First-principles data

crystal & space group & method & result \\
\hline
PtAl3 & P63/mmc & DFT-HSE06 & unit cell volume 126.4 Å³; number of formula units Z 2; volume per atom 15.80 Å³ \\
tetragonal Y2AgCu & P4/mmm & PET-MAD-S 1.6 (machine-learned potential) & unit cell volume (4 atoms) 89.72 Å³ \\